Be1 Br4 K1 Na1 (No. 11)
functional: r2SCAN+rVV10
average electron effective mass: 0.35 mₑ

As1 Li1 Na2 Se4 (No. 82)
functional: HSE06 hybrid DFT
average electron effective mass: 0.66 mₑ

SrMg3SnN4 (I41/a)
functional: r2SCAN meta-GGA
average electron effective mass: 0.24 mₑ

Pb6 S1 Te5 (No. 12), -1% (010) biaxial strain
functional: GLLB-SC
average electron effective mass: 0.16 mₑ

Ca3 O8 V2 (No. 12), [010] axis strained uniaxially by -0.75%
functional: HLE16
remark: doubtful
average electron effective mass: 3.27 mₑ

ordered K1.5Na0.5TlBr3 (No. 12)
functional: r2SCAN+rVV10
average electron effective mass: 0.58 mₑ

Al3 As1 P1 Sb1 (No. 21)
functional: r2SCAN meta-GGA
average electron effective mass: 0.32 mₑ

Rb3LaNp2Te6 (C2/m)
functional: r2SCAN+rVV10
average electron effective mass: 0.56 mₑ

Mg2 N3 P1 (No. 36), biaxially strained by +2.4% in the (100) plane, cell otherwise fixed
functional: mBEEF
average electron effective mass: 0.38 mₑ

Ba2GaMoO6 (I4/mmm)
functional: r2SCAN+U
average electron effective mass: 1.80 mₑ

Na2 O1 P2 Pt2 S7 (No. 8)
functional: r2SCAN meta-GGA
remark: doubtful
average electron effective mass: 0.88 mₑ

Na1 Np1 Sr2 Te4 (No. 10)
functional: r2SCAN+rVV10
average electron effective mass: 0.42 mₑ

Na3 O2 Tl1 (No. 62)
functional: r2SCAN meta-GGA
average electron effective mass: 0.74 mₑ

ordered KCaAs0.25P0.75 (No. 2)
functional: r2SCAN meta-GGA
average electron effective mass: 0.31 mₑ

Al5 As3 Se3 (No. 25), under 2 GPa
functional: SCAN+rVV10
remark: doubtful
average electron effective mass: 0.33 mₑ

Ag2 F6 K1 Rh1 (No. 148)
functional: r2SCAN meta-GGA
average electron effective mass: 0.61 mₑ

Ag2 As1 O4 Tl1 (No. 121)
functional: r2SCAN meta-GGA
average electron effective mass: 0.60 mₑ

AcZn2VN4 (I-42m)
functional: r2SCAN meta-GGA
average electron effective mass: 1.10 mₑ

Al2 Cu1 I1 S3 (No. 8)
functional: DFT-LDA
average electron effective mass: 0.49 mₑ

scheelite LuNbO4 (No. 88)
functional: DFT (PBEsol)
remark: doubtful
average electron effective mass: 2.11 mₑ

Al1 Ga6 P1 Sb6 (No. 44)
functional: DFT (PBEsol)
remark: doubtful: the gap is so narrow that the bands may be inverted
average electron effective mass: 0.02 mₑ

Ba1 Nb1 O6 Sb1 (No. 8)
functional: DFT-LDA
average electron effective mass: 0.72 mₑ

H3 Li1 O2 (No. 12), +0.75% (001) biaxial strain
functional: r2SCAN+D3(BJ)
average electron effective mass: 0.55 mₑ

F6 Ga1 Sn1 Tl1 (No. 143)
functional: HSE06 hybrid DFT
average electron effective mass: 0.68 mₑ

C6H12N2O6P2Zn2 (P21/c)
functional: r2SCAN+rVV10
average electron effective mass: 2.00 mₑ

O2 Ti1 (No. 62)
functional: r2SCAN meta-GGA
average electron effective mass: 4.20 mₑ
lab value: O2 Ti1 (anatase, I41/amd): electron mass 1 m_e (smallest effective mass, slightly oxygen-deficient)

ordered Cs0.5K0.5LiTe (No. 99)
functional: r2SCAN meta-GGA
average electron effective mass: 0.29 mₑ

H2 Pd1 Sr1 (No. 166)
functional: BEEF-vdW
average electron effective mass: 0.28 mₑ

kesterite-type Cu2ZnSnS4
functional: r2SCAN meta-GGA
average electron effective mass: 0.14 mₑ

C1 K4 N4 Si1 (No. 12)
functional: r2SCAN meta-GGA
average electron effective mass: 0.67 mₑ

LiTlTmCl5 (C2/c)
functional: r2SCAN+rVV10
average electron effective mass: 1.30 mₑ

Br4 Cl2 Fr2 Nb1 (No. 139)
functional: r2SCAN+rVV10
average electron effective mass: 2.90 mₑ